First-principles data

Crystal  Space group  Case  Functional  Result
InAl3P4  P-43m  Al on In's site, in the growth that favours it most  r2SCAN with HSE06 band edges  formation energy with Fermi level at valence band top (charge 0) -0.06 eV
WMoSe4  Cmm2  Re on W's site, in the growth that favours it most  r2SCAN+rVV10 with HSE06 band edges  formation energy with Fermi level at valence band top (charge +1) -0.12 eV; formation energy with Fermi level at valence band top (charge 0) 0.89 eV; formation energy with Fermi level at valence band top (charge -1) 2.22 eV
bixbyite scandia  -  hydrogen-on-oxygen substitution (H_O), in the growth that favours it most  r2SCAN with HSE06 band edges  formation energy with Fermi level at valence band top (charge +1) -3.95 eV; formation energy with Fermi level at valence band top (charge 0) 0.97 eV; formation energy with Fermi level at valence band top (charge -1) 6.17 eV
BeGeAs2  I-42d  antimony-on-germanium substitution (Sb_Ge), in the growth that favours it most  r2SCAN with HSE06 band edges  formation energy with Fermi level at valence band top (charge +1) 0.29 eV; formation energy with Fermi level at valence band top (charge 0) 1.38 eV